First-principles data

tetragonal Rb2SrNp2O7 [I4/mmm] was studied in r²SCAN, where its magnitude of the Np spin magnetic moment with spin-orbit coupling equals 1.62 Bohr magnetons.
orthorhombic LaCoSn2 [Pnma] was studied in r²SCAN, where its magnitude of the Co spin magnetic moment with spin-orbit coupling equals 1.45 Bohr magnetons.
RbCa2PuCl8 [P2/m] was studied in r²SCAN+rVV10, where its magnitude of the Pu spin magnetic moment with spin-orbit coupling equals 4.55 Bohr magnetons and its net spin magnetic moment including spin–orbit interaction equals 4.86 μB per formula unit.
monoclinic Rb2Pa2PuTe6 [C2/m] was studied in r²SCAN+rVV10, where its magnitude of the Pa spin magnetic moment with spin-orbit coupling equals 1.10 Bohr magnetons, its magnitude of the Pu spin magnetic moment with spin-orbit coupling equals 5.05 Bohr magnetons and its net spin magnetic moment including spin–orbit interaction equals 7.68 μB per formula unit.
Within r²SCAN+U, monoclinic Cd2NiTeO6 [P21/c] is found to have a magnitude of the Ni spin magnetic moment with spin-orbit coupling of 1.71 Bohr magnetons.
rhombohedral Cs2U3PuO12 [R-3m] was studied in r²SCAN, where its magnitude of the Pu spin magnetic moment with spin-orbit coupling equals 3.32 Bohr magnetons and its net spin magnetic moment including spin–orbit interaction equals 3.80 μB per formula unit.
monoclinic Fe2OsBr8 [C2/m] was studied in r²SCAN+U+rVV10, where its magnitude of the Fe spin magnetic moment with spin-orbit coupling equals 3.48 Bohr magnetons, its magnitude of the Os spin magnetic moment with spin-orbit coupling equals 1.11 Bohr magnetons and its net spin magnetic moment including spin–orbit interaction equals 6.13 μB per formula unit.
Within r²SCAN, MgTi2MnIr2Ga2 [P-4m2] is found to have a magnitude of the Mn spin magnetic moment with spin-orbit coupling of 3.81 Bohr magnetons.